Computed values

Compound & Space group & Method & B$_0$ [GPa] \\
\hline
Cd$_3$BeTeSe$_3$ & R3m, No. 160 & HSE06 & 53 \\
Cu$_2$SrBS$_4$ & I-42m, No. 121 & r2SCAN & 78 \\
ZrTiCu2Sn4 & P4mm & r2SCAN & 100 \\
2H-CuYO$_2$ & - & r2SCAN & 128 \\
Ti$_4$YN$_6$ & Cmcm, No. 63 & r2SCAN & 238 \\
Sc$_3$MgSe & Cmmm, No. 65 & MACE-MPA-0 (machine-learned potential) & 59 \\
ordered ScNi$_4$Al$_{0.5}$In$_{0.5}$ & Immm, No. 71 & HSE06 & 145 \\
MoTa$_2$NbB$_4$ & Amm2, No. 38 & PBEsol & 302 \\
triclinic C9H6DyN3O7 & P-1 & r²SCAN+rVV10 & 32 \\
Ni$_8$TiSc$_3$ & R3m, No. 160 & r2SCAN & 166 \\
InZnSc$_2$ & Fm-3m, No. 225 & r2SCAN & 77 \\
NbTaCuS$_4$ & P3m1, No. 156 & r²SCAN+rVV10 & 71 \\
CdHg$_2$STe$_2$ & I-4m2, No. 119 & r2SCAN & 45 \\
Sn5O2(PO4)2 & P-1 & r2SCAN & 18 \\
FeSi$_4$P$_4$ & P1, No. 1 & r²SCAN+rVV10 & 123 \\
Ga$_3$Ca$_3$N$_5$ & P-1, No. 2 & LDA & 115 \\